DFT results

Q: What does r²SCAN+SOC give for KPbHF6 (#1)?
A: The VB spin splitting is 3 meV and the conduction band spin-splitting energy is 0.00 meV.